Calculated properties

With r²SCAN+rVV10, we obtain for Ba3S4I2 [C2/c] a Pugh's ductility index (B/G) of 2.20, a P-wave velocity VP of 3.49 km s⁻¹, a shear sound velocity of 1.86 km s⁻¹, a Debye velocity of 2.08 km s⁻¹, a Debye temperature θD of 193 K and an amorphous limit of the lattice thermal conductivity of 0.39 W m-1 K-1. With r2SCAN, we obtain for Y4CO3 [P2/c] (remark: metallic, and in good metals electrons carry most of the heat) a Pugh's ductility index (B/G) of 1.49, a P-wave velocity VP of 6.89 km s⁻¹, a shear sound velocity of 4.10 km s⁻¹, a Debye velocity of 4.54 km s⁻¹, a Debye temperature θD of 554 K and an amorphous limit of the lattice thermal conductivity of 1.4 W m-1 K-1. With r2SCAN, we obtain for tetragonal Ga2Zr2Sc [P4/mbm] (remark: metallic, and in good metals electrons carry most of the heat) a Pugh's ductility index (B/G) of 1.57, a P-wave velocity VP of 5.68 km s⁻¹, a shear sound velocity of 3.34 km s⁻¹, a Debye velocity of 3.70 km s⁻¹, a Debye temperature θD of 405 K and an amorphous limit of the lattice thermal conductivity of 0.93 W m-1 K-1. With r2SCAN, we obtain for hexagonal Ga3RhSr2 [P63/mmc] (remark: metallic, and in good metals electrons carry most of the heat) a Pugh's ductility index (B/G) of 1.50, a P-wave velocity VP of 4.17 km s⁻¹, a shear sound velocity of 2.47 km s⁻¹, a Debye velocity of 2.74 km s⁻¹, a Debye temperature θD of 294 K and an amorphous limit of the lattice thermal conductivity of 0.66 W m-1 K-1. With r2SCAN, we obtain for Ca3ReO6 [P21/c] a Pugh's ductility index (B/G) of 2.08, a P-wave velocity VP of 6.36 km s⁻¹, a shear sound velocity of 3.44 km s⁻¹, a Debye velocity of 3.84 km s⁻¹, a Debye temperature θD of 489 K and an amorphous limit of the lattice thermal conductivity of 1.3 W m-1 K-1. With r2SCAN, we obtain for tetragonal In5ZnCa2 [I4/mmm] (remark: metallic, and in good metals electrons carry most of the heat) a Pugh's ductility index (B/G) of 1.50, a P-wave velocity VP of 3.70 km s⁻¹, a shear sound velocity of 2.20 km s⁻¹, a Debye velocity of 2.43 km s⁻¹, a Debye temperature θD of 249 K and an amorphous limit of the lattice thermal conductivity of 0.53 W m-1 K-1. Calculations on monoclinic MoOF [C2/m] with r²SCAN+U+rVV10 yield a Pugh's ductility index (B/G) of 1.59, a P-wave velocity VP of 4.65 km s⁻¹, a shear sound velocity of 2.72 km s⁻¹, a Debye velocity of 3.02 km s⁻¹, a Debye temperature θD of 385 K and an amorphous limit of the lattice thermal conductivity of 1.0 W m-1 K-1. Calculations on triclinic WSr2N3 [P-1] with r2SCAN yield a Pugh's ductility index (B/G) of 2.23, a P-wave velocity VP of 4.69 km s⁻¹, a shear sound velocity of 2.48 km s⁻¹, a Debye velocity of 2.78 km s⁻¹, a Debye temperature θD of 320 K and an amorphous limit of the lattice thermal conductivity of 0.80 W m-1 K-1.